{"compound": "Al3O6Y", "space_group": "Cmcm", "method": "r2SCAN meta-GGA", "calculated density [g/cm3]": 4.04, "cohesive energy [eV atom⁻¹]": 6.60}
{"compound": "Fe7Pt9", "space_group": "I4/mmm", "method": "SevenNet-0 (machine-learned potential)", "remark": "not the ground state", "minimum optical phonon frequency ω_min at the Γ point (imaginary modes negative) [1/cm]": 50.40}
{"compound": "LiCdIn2", "space_group": "P4/mmm", "method": "r2SCAN meta-GGA", "magnetic moment per atom [μ_B/atom]": 0.00}
{"compound": "defect chalcopyrite Al2HgSe4", "system": "Mg substituting for Al (MgAl), Wyckoff site 2c, atomic coordinates 0, 0.5, 0.25", "method": "r²SCAN with HSE06 band edges", "unpaired electron count at charge +3": 0.00, "unpaired electron count at charge 0": 1, "unpaired electron count at charge -1": 0.00}
{"compound": "Ba2CsF11Fe2", "space_group": "I4/mmm", "method": "r²SCAN+U", "enthalpy of formation [eV atom⁻¹]": -3.33}
{"compound": "HfO4Zr", "space_group": "Pc", "system": "Sc substituting for Hf paired with Ta substituting for Hf (ScHf–TaHf), atomically ordered alloy", "method": "PBE0", "remark": "some electrons of Sc_Hf–Ta_Hf(-4) may be the host's own", "E(-1/-4) - E_VBM [eV]": 5.61}
{"compound": "CeH2HoI4", "space_group": "P-6m2", "method": "r²SCAN+rVV10", "remark": "4f levels left out", "energy above the ground-state hull [meV atom⁻¹]": 11, "calculated density [g/cm3]": 6.15, "total magnetic moment without the Ho 4f contribution [μB per formula unit]": 1, "formation enthalpy with spin-orbit coupling [eV atom⁻¹]": -1.375}
{"compound": "CaPt3P", "space_group": "P4/nmm", "system": "(201) surface", "method": "r2SCAN meta-GGA", "surface energy γ [J/m²]": 1.01}